Computed values

Ga2ZnGeN4 (I-42m), point defect Ge_Ga
functional: r2SCAN with HSE06 band edges
remark: further charges may be stable
(+/0) defect level above the top of the valence band: 2.96 eV
(+/0) defect level below the bottom of the conduction band: 0.03 eV

AlMnCu2Te4 (I-42m), temperature: 300 K
functional: r2SCAN+rVV10
median mean free path of heat-carrying phonons: 140 nm
thermal-conductivity-weighted median phonon group velocity: 1.8 km s⁻¹
median relaxation time of heat-carrying phonons: 76 ps